crystal & symmetry & experimental value & theory & computed electronic band gap [eV] \\
\hline
Cu3Au & Fm-3m & Cu3Au (phase not stated): band gap = 0 eV (metallic, no gap) & PBE & 0.00 \\
CsSb$_3$Te$_2$ & P$\bar{3}$m1, No. 164 & - & HSE06 & 0.57 \\